First-principles data

Q: What does r²SCAN give for SrPuO2(SeO3)2 in P-1, no. 2?
A: The average volume per atom is 16.6 Å^3/atom.

Q: What does PBEsol give for Si4CSn2Ge in P1 (Cm order with 67% unlike pairs)?
A: The N(E) within ~0.4 eV of E_F is 0.226 states/eV per atom and the total energy minus that of the Cm configuration in which 100% of pairs are unlike is -2.597 meV per atom.

Q: What does r²SCAN give for AgCu2O2(SO4)2 in C2/m?
A: The formation energy per atom is -0.87 eV atom⁻¹.

Task: estimate the HSE06 result for BaCaTc2O8 in P-3m1.
Answer: magnitude of the largest Tc magnetic moment within atomic spheres 0.42 μB

Task: estimate the r²SCAN result for a (112)-oriented surface of WPt3 intermetallic in C2/m, no. 12.
Answer: E_vac − E_F 5.39 eV

Task: estimate the PBEsol result for lithium cobalt iridium silicide (LiCoIrSi) in P3m1, no. 156 (periodic 3/3 multilayer).
Answer: N(E) within ~0.4 eV of E_F 0.533 states/eV per atom, modulus of rigidity (Hill average) 124.0 GPa, VRH Young's modulus 312.5 GPa, Poisson's ratio from the Hill-averaged bulk and shear moduli 0.260, polycrystalline P-wave velocity 5.950 km s⁻¹ and shear sound speed (polycrystalline) 3.388 km s⁻¹

Q: What does HSE06 give for H on O's site in amorphous Sc2O3 (mean over sites) (remark: this method failed its lab check; a learned potential made the glass)?
A: The (+/0) thermodynamic transition level above the valence band edge is 4.84 eV, the (+/0) thermodynamic transition level below the conduction band edge is 0.65 eV, the (0/-) thermodynamic transition level above the valence band edge is 4.85 eV, the (0/-) thermodynamic transition level below the conduction band edge is 0.64 eV, the (+/-) thermodynamic transition level above the valence band edge is 4.84 eV and the (+/-) thermodynamic transition level below the conduction band edge is 0.64 eV.

Task: estimate the r2SCAN+U result for potassium cobalt molybdenum oxide (K4CoMo3O12) in P-1, no. 2.
Answer: K_0 28 GPa

Q: What does PBEsol give for CuNiP in F-43m?
A: The average volume per atom is 12.3 Å^3/atom.

Q: What does HSE06 give for vanadium silicide (V2Si) in I4/mcm, no. 140?
A: The N(E) within ~0.2 eV of E_F is 0.614 states/eV per atom.

Task: estimate the HSE06 + SOC result for mobile electrons in brannerite-type zinc metavanadate.
Answer: S (600 K, doping 1e+18 cm⁻³) -845 μV/K, S (600 K, doping 1e+19 cm⁻³) -647 μV/K, S (600 K, doping 1e+20 cm⁻³) -449 μV/K and S (600 K, doping 1e+21 cm⁻³) -254 μV/K

Task: estimate the PET-OMAD-S (machine-learned potential) result for Cd2SnSiP4 in I-4 (remark: without LO-TO splitting).
Answer: top zone-centre optical mode 449 cm-1